ZnWO₄·H₂O (No. 2), window: 700 1400 | PBEsol | Raman shift of the strongest line from 700 to 1400 cm⁻¹ 969 cm-1 | Raman scattering efficiency of the strongest peak in the 700–1400 cm⁻¹ range 322.9 10⁻⁹ per cm and steradian | Raman efficiency summed over all non-longitudinal modes between 700 and 1400 cm⁻¹ 493.2 10⁻⁹ per cm and steradian | peak area of the strongest Raman mode in the 700–1400 cm⁻¹ region normalized to the area of the entire spectrum 28 % | highest zone-centre vibrational wavenumber excluding the longitudinal-optical (LO) shift 3420 cm-1